Computed values

| compound | space group | case | functional | remark | result | measured |
|---|---|---|---|---|---|---|
| ScFeRu2C | P4/mmm | - | r²SCAN | - | interband contribution to ε2 at 0.5 eV 39; interband contribution to ε2 at 0.75 eV 36; interband contribution to ε2 at 1 eV 26; interband contribution to ε2 at 1.25 eV 25; interband contribution to ε2 at 1.5 eV 22; interband contribution to ε2 at 2 eV 22 | - |
| Sn3Ge4C | P3m1 | -1% uniaxial strain along [0001] | r²SCAN | without LO-TO splitting | top zone-centre optical mode 579 cm⁻¹ | - |
| Zr₁₃Fe₂ | P1̄ | - | r²SCAN | - | shortest Zr–Fe bond length 2.63 Å; first-neighbor distance r(Zr–Zr) 2.92 Å | - |
| NiMn(SeO₄)₂ | P3̄m1 | - | r2SCAN+U | - | K/G 3.07; longitudinal sound velocity 5.63 km/s; speed of sound (transverse waves) 2.69 km/s; Debye sound velocity vD 3.02 km/s; Debye temperature TD 384 K; minimum lattice contribution to the thermal conductivity 1.1 W/mK | - |
| spinel ZnSc₂S₄ | - | Zr_Sc | DD-RSH-CAM | - | (+/0) defect level above the top of the valence band 2.01 eV; (+/0) defect level below the bottom of the conduction band 0.02 eV | - |
| RbKPdBr₄ | Pmmm | external pressure of 1.5 GPa | r²SCAN | - | softest optical mode frequency at q = 0 (negative if unstable) 63.13 cm⁻¹ | - |
| SrSn₂ | P6₃mc | - | r²SCAN | - | resistivity–mean free path product along the worst axis 254 ×10⁻¹⁶ Ω m² | - |
| ZrSnO₃ | R3̄ | - | r2SCAN+rVV10 | - | net spin moment 0.00 μB/atom | - |
| La₃Rh₂ | R3̄ | - | r²SCAN | - | energy above the hull (EAH) 19 meV per atom; cohesive energy per atom 5.22 eV atom⁻¹; density ρ 7.81 g/cm³ | - |
| Mg₃Ru₂In₂ | R3̄m | - | MACE-MPA-0 (machine-learned potential) | - | stiffness matrix element C44 39.11 GPa; ν_VRH 0.278; speed of sound (longitudinal, polycrystalline) 4.537 km/s; S-wave velocity of the polycrystalline material 2.517 km/s; elastic Debye temperature θD 316.1 K | - |
| PdTe/SiGe(001) Schottky contact | - | - | r2SCAN with HSE06 band edges | this method failed its lab check | Schottky barrier height for electrons 0.78 eV; Schottky barrier height for holes 0.25 eV | - |
| Na4MnNp3Se8 | R-3m | - | r2SCAN+rVV10 | - | average volume per atom 25.3 Å3/atom | - |
| ZnAl₂SiO₆ | Aem2 | - | r²SCAN | - | net spin moment 0.00 μB/atom | - |
| Pd₇ZnP₂Te₂ | I4/mmm | - | r²SCAN | - | calculated energy gap including spin-orbit interaction 0.00 eV | - |
| ordered ZnSe₀.₈₇₅S₀.₁₂₅ | F4̄3m | F_Se, Wyckoff site 24g, x = 0.5, y = 0.25, z = 0.25, growth conditions minimizing the defect's E_form | r2SCAN with HSE06 band edges | - | charge-state +1 formation energy (EF at the VB maximum) -0.14 eV; charge-state 0 formation energy (EF at the VB maximum) 2.18 eV; charge-state -1 formation energy (EF at the VB maximum) 3.74 eV | - |
| RbCdVBr₆ | C2 | - | r2SCAN+U+rVV10 | - | me* 24.00 m_0 | - |
| NbNiPt₆ | Fmmm | - | r²SCAN | - | magnitude of the Ni spin magnetic moment with spin-orbit coupling 0.66 μB | - |
| IrRhAl₂ (110) surface | Fm3̄m | film 8.4 angstroms in thickness | r2SCAN+SOC | - | surface formation energy 2.07 J/m2 | - |
| Rb₂SnW₃O₁₂ | C2 | - | r²SCAN | - | W 5d PDOS per atom integrated over occupied states 3.1; band center ε_5d − E_VBM of occupied W states -4.02 eV; O 2p PDOS per atom integrated over occupied states 4.9; band center ε_2p − E_VBM of occupied O states -2.18 eV | - |
| YSb2 | Cmce | - | r2SCAN+rVV10 | - | volume-normalized absorption cross section of a small nanosphere in water (400–700 nm) 16 μm²/μm³; volume-normalized absorption cross section of a small nanosphere in water (700–1350 nm) 5.7 μm²/μm³ | - |
| Sr₃Ir | Cmcm | - | r2SCAN+rVV10 | - | average volume per atom 35.8 Å3/atom | - |
| KTaO₃ | Pm3̄m | - | HSE | - | calculated band gap 3.59 eV | band gap = 3.5 eV (perovskite, approximate) |
| Tl3Pb2UTe6 | C2/m | - | r2SCAN+rVV10 | - | ⟨q_Bader⟩(Tl) 0.47 e; ⟨q_Bader⟩(Pb) 0.77 e; ⟨q_Bader⟩(U) 1.72 e; ⟨q_Bader⟩(Te) -0.78 e | - |
| Ni₂IrSi | Fmmm | - | r²SCAN | - | L* (CIELAB colour) 80; a* -1; yellowness (b*) 1; CIELAB chroma 2 | - |